formula; space group; case; expt.; functional; remark; result
HoMoB4; Pbam, No. 55; missing holmium atom (v_Ho), growth conditions giving the lowest defect formation energy; -; r2SCAN with HSE06 band edges; further charges may be stable; formation energy with Fermi level in mid gap 4.10 eV
Ti2AlN; P6_3/mmc, No. 194; uniaxial [0001] strain of +1.6%; -; BEEF-vdW; -; density of states within about 0.2 eV of the Fermi level 0.484 states/eV per atom
Al17O21N3; P1; N vacancy, site 1a at 0.86 0.09 0.84; -; r2SCAN with HSE06 band edges; further charges may be stable; emission width at 300 K (electron capture at charge +2) 0.79 eV
chalcopyrite GaAs0.5P0.5; I-42d, No. 122; -; -; r2SCAN meta-GGA; -; "quadrupole coupling size (As) 3.67 MHz; highest NQR line (As) 1.83 MHz; field gradient Vzz (P) 0.21 ×10²¹ V/m²; field gradient's asymmetry (P) 0.00"
CuGeB6; Cmce, No. 64; -; -; r2SCAN meta-GGA; -; electronic permittivity by r2SCAN 11.04
Ba2CaYTe4; P2/m, No. 10; -; -; r2SCAN+rVV10; -; "mean Bader basin volume (Ba) 29.1 Å³; mean Bader basin volume (Ca) 15.0 Å³; mean Bader basin volume (Y) 17.7 Å³; mean Bader basin volume (Te) 48.8 Å³"
MoCr2Si6; C222; holes; -; HSE06 with spin–orbit coupling; -; "highest power factor over relaxation time (300 K) 8.6 ×10¹⁰ W/(m K² s); highest power factor over relaxation time (600 K) 30 ×10¹⁰ W/(m K² s); highest power factor over relaxation time (900 K) 51 ×10¹⁰ W/(m K² s)"
Sr2Ag3AuSb4; P-4m2, No. 115; -; -; r2SCAN+rVV10; -; "field gradient Vzz (Sr) 1.50 ×10²¹ V/m²; field gradient's asymmetry (Sr) 0.14; quadrupole coupling size (Sr) 11.1 MHz; highest NQR line (Sr) 1.84 MHz"
YbPdIn2; Cmcm, No. 63; single iridium impurity atom; -; r2SCAN meta-GGA; it replaces Pd; "heat of solution at saturation -0.01 eV; change of volume -1.9 Å³ per solute atom"
Y8Sc24N32Cl; C2, No. 5; spin-restricted; -; r2SCAN meta-GGA; -; volume 12.4 Å³ per atom
LaIn; Cmcm, No. 63; -; -; r2SCAN meta-GGA; -; "nearest neighbours (In–In) 2.95 Å; nearest neighbours (La–In) 3.41 Å"
hexagonal SmPO4; -; -; -; r2SCAN meta-GGA; -; "powder d 0.00 pm/V; largest d with pump and harmonic polarised alike 0.00 pm/V"
Mn11CoP23N; P1, No. 1; -; -; r2SCAN meta-GGA; -; "largest atomic moment 2.65 μB; magnetisation 0.02 T; size of the spin polarisation at Fermi level 31 %"
Nb4V2Si5; Ibam; -; -; r2SCAN meta-GGA; -; mean interband ε2 from 800 to 2500 nm 41
C15H10BrClO3; P-1, No. 2; -; -; HSE06 hybrid DFT; -; calculated band gap 4.13 eV
Al4SbAs3; P-43m; Al migration by the vacancy mechanism, charge: 3, path: the easiest; -; HSE06 on a learned potential's paths; -; migration barrier 1.53 eV
Pb3O4; Pbam; +1% uniaxial strain along [100]; unstrained Pb3O4 (red lead, P42/mbc): band gap 2.14 eV; optB88-vdW; -; calculated band gap 1.12 eV
BiNiSe; Pmn2_1, No. 31; -; -; r2SCAN meta-GGA; -; "magnetisation 0.074 T; spin polarisation at Fermi level -16 %"
RbMnO6I; P312, No. 149; neutral native manganese interstitial (Mn_i), 27-atom supercell; -; PBEsol+DMFT; -; "largest lasting moment of a d shell in the paramagnet 4.858 μB; largest instantaneous moment of a d shell 4.873 μB"
Ti2BiS; R3m; -; -; r2SCAN meta-GGA; -; "states at the Fermi level per eV per atom of its element (Ti 3d) 1.31; states at the Fermi level per eV per atom of its element (Bi 6s) 0.028; states at the Fermi level per eV per atom of its element (Bi 6p) 0.16; states at the Fermi level per eV per atom of its element (S 3p) 0.049"
CuAl2Se3I; Cm, No. 8; -; -; r2SCAN+rVV10; -; "mean Bader basin volume (Cu) 15.5 Å³; mean Bader basin volume (Al) 6.5 Å³; mean Bader basin volume (Se) 34.8 Å³; mean Bader basin volume (I) 41.4 Å³"
YAuAl4Ge2; R-3m, No. 166; -; -; r2SCAN meta-GGA; -; "unscreened plasma energy of free electrons 3.89 eV; least unscreened plasma energy over polarisations 2.05 eV; lowest plasmon 15.43 eV; sunlight absorbed by an opaque piece 51 %; daylight through a 10 nm film 20 %; width of hyperbolic range 0.22 eV"
BaMg10Al2; Fmmm, No. 69; (012) face; -; r2SCAN meta-GGA; -; surface energy 0.79 J/m²
Pd5Pt5Cu2; C2/m, No. 12; -; -; r2SCAN meta-GGA; -; "field gradient Vzz (Cu) -0.62 ×10²¹ V/m²; field gradient's asymmetry (Cu) 0.97; quadrupole coupling size (Cu) 3.29 MHz; highest NQR line (Cu) 1.89 MHz"
Y3PtAl3Si2; P-62m, No. 189; -; -; r2SCAN meta-GGA; -; "density 5.715 g/cm³; mean distance to the nearest neighbour 2.746 Å; lattice constant a 6.887 Å; lattice constant c 4.236 Å; mean distance from the Pt site to its 9 nearest neighbours 2.739 Å"
V(100)/1L ZrSe2 junction; -; -; -; r2SCAN+rVV10 with HSE06 band edges; "the sheet didn't stay whole; this method failed a lab check: a barrier's change between two contacts, against spectra"; "electron barrier 0.434 eV; hole barrier 0.608 eV"
HgBiOTe; Cmme, No. 67; at 1.5 GPa; -; mTASK; -; density of states within about 0.2 eV of the Fermi level 0.568 states/eV per atom
SrZrTeO6; P312, No. 149; 300 K; -; r2SCAN meta-GGA; -; "frequency below which heat is carried in 100 nm grains (50%) 72 cm-1; frequency below which heat is carried in 100 nm grains (90%) 242 cm-1"
VCrB; Pnma, No. 62; -; -; r2SCAN meta-GGA; -; volume 9.9 Å³ per atom
C5H5Br2N; Pca2_1, No. 29; -; -; r2SCAN+rVV10; -; "energy above hull 233 meV/atom; cohesive energy 4.54 eV/atom; density 2.36 g/cm³"
Ag2PuCl6; P4_2/mnm, No. 136; -; -; r2SCAN+U; -; magnetisation 0.19 T
C24H32Cl4N8O2Pt; P-1, No. 2; -; -; r2SCAN with spin–orbit coupling; -; "valence spin splitting 0.00 meV; valence spin splitting coefficient α 0.00 eV Å; conduction spin splitting 0.00 meV; conduction spin splitting coefficient α 0.00 eV Å"